Calculated properties

Calculations on BaMgS2(101) (#62) with r2SCAN yield a γ_surf of 0.59 J m-2.
Calculations on a sheet of NbMoS2Se2 (Cm) (1 layer) with TM (remark: doubtful) yield an E_vac − E_F of 5.57 eV.
Calculations on CaIrPtGe2 (#119) with r2SCAN yield a Ca 3d partial density of states at the Fermi level per eV per Ca atom of 0.26, an Ir 5d partial density of states at the Fermi level per eV per Ir atom of 0.50, a Pt 5d partial density of states at the Fermi level per eV per Pt atom of 0.27, a Ge 4s partial density of states at the Fermi level per eV per Ge atom of 0.024 and a Ge 4p partial density of states at the Fermi level per eV per Ge atom of 0.23.
With r2SCAN+rVV10, we obtain for VTeS2 (#10) a mass density of 4.51 g cm⁻³.
Calculations on La3CoSn3 (#12) with r2SCAN yield an electron occupation of the 5s subshell per tin atom of 1.4, an E_F-referenced center of mass of the occupied Sn 5s partial DOS of -7.40 eV, an electron occupation of the 5p subshell per tin atom of 2.9 and an E_F-referenced center of mass of the occupied Sn 5p partial DOS of -2.14 eV.
With PET-OMat-S (machine-learned potential), we obtain for TaNbMn2Ni4 (P4/nmm) (2 + 2 superlattice) a mean atomic volume of 12.7 Å^3/atom.
With r2SCAN+rVV10 with HSE06 band edges, we obtain for a Ge (110)/IrF3 (10-14) stack a valence-band offset (film minus the substrate) of 0.78 eV and a conduction-band offset (film minus the substrate) of -1.78 eV.
Calculations on ScGaSn (#63) with r2SCAN yield a density of states at the Fermi level with spin-orbit coupling of 0.50 per eV per atom.
Calculations on Y3Sc7Rh4 (#12) with r2SCAN yield a mean Bader charge on yttrium atoms of 1.46 e, a mean Bader charge on scandium atoms of 0.97 e and a mean Bader charge on rhodium atoms of -2.80 e.
With PBEsol, we obtain for Ca2SiGeO6 (#225) a calculated E_g^dir of 2.132 eV.
Calculations on zircon scandium vanadate ((001) biaxial strain, ε = +1%) with PET-OMAD-S+D3(BJ) (machine-learned potential) yield a strain-induced change in total energy of 1.957 meV atom⁻¹ and a ⟨σ_∥⟩ (tension positive) of 2.689 GPa.
With r2SCAN with HSE06 band edges, we obtain for the point defect Al_Ti in K2TiO3 (potassium metatitanate) (#63) an E_ZPL (electron capture, initial charge 0) of 3.69 eV, a relaxation energy for electron capture in charge state 0 of 1.29 eV, a mean phonon energy ħω for electron capture at q = 0 of 55 meV, a lower-bound estimate of the Huang–Rhys parameter S for electron trapping in charge state 0 of 23.6, a classical NMP barrier (e⁻ capture, initial charge state 0) of 1.11 eV and a luminescence band maximum for radiative capture of an electron by the defect with charge 0 of 2.39 eV.
With r2SCAN, we obtain for ThVO4Cl (#12) a mean Bader charge on thorium atoms of 2.85 e, a mean Bader charge on vanadium atoms of 2.30 e, a mean Bader charge on oxygen atoms of -1.11 e and a mean Bader charge on chlorine atoms of -0.71 e.
Calculations on In6IrO12 (#148) with r2SCAN yield a highest lattice vibrational frequency of 732 cm^-1, a mean phonon frequency of 334 cm^-1, a Debye temperature θ_D from the average phonon frequency of 641 K, a max. phononic bandgap width of 30 cm^-1, a zero-point energy of 62.1 meV atom⁻¹ and a c_v at 298 K of 0.347 J/(g K).
With r2SCAN, we obtain for the (011) surface of Y6Ir5 (Immm) a γ_surf of 1.46 J m-2.
Calculations on TaNi5 (#189) (-4.5% [0001] uniaxial strain) with r2SCAN+SOC (remark: doubtful: the average over energy may be far from the value at the Fermi level itself, and can even change the other way) yield a D(E) averaged from about 0.2 eV below to about 0.2 eV above E_F of 0.724 states/eV per atom.